Calculated properties

## B2NP in P3m1, [11-20], [1-100] shear strain component = +5.4%
DFT (PBEsol) results
average nearest-neighbor distance: 1.669 angstrom
minimum first-shell distance around B: 1.589 angstrom
longest B–neighbour distance in the first coordination sphere: 1.815 angstrom

## LaB6 in Pm-3m, +3% strain along [001], no Poisson relaxation
DFT (PBEsol) results
average nearest-neighbor distance: 1.865 angstrom
minimum first-shell distance around La: 3.042 angstrom
longest La–neighbour distance in the first coordination sphere: 3.077 angstrom

## cubic Li2S, +3% (110) biaxial strain, out-of-plane dimension fixed
DFT (PBEsol) results
remark: doubtful
average nearest-neighbor distance: 2.476 angstrom
minimum first-shell distance around Li: 2.476 angstrom
longest Li–neighbour distance in the first coordination sphere: 2.516 angstrom

## ordered Ge0.5Si0.5O2 in Cmmm, +3% (001) biaxial strain, out-of-plane dimension fixed
DFT (PBEsol) results
average nearest-neighbor distance: 1.839 angstrom
minimum first-shell distance around Ge: 1.871 angstrom
longest Ge–neighbour distance in the first coordination sphere: 2.005 angstrom